Computed values

r2SCAN run on scheelite europium orthovanadate, evaluated at temperature T = 600 K finished: frequency at 50% cumulative lattice thermal conductivity = 64 cm-1, frequency at 90% cumulative lattice thermal conductivity = 263 cm-1
r2SCAN+rVV10 run on MoSe₂Te₂W in P6̄m2, evaluated at temperature T = 600 K finished: frequency at 50% cumulative lattice thermal conductivity = 63 cm-1, frequency at 90% cumulative lattice thermal conductivity = 102 cm-1